Computed values

crystal, space group, functional, bulk modulus B_0 [GPa]
Ag2 As1 P1 Sr2, P-6m2, DFT-r2SCAN, 58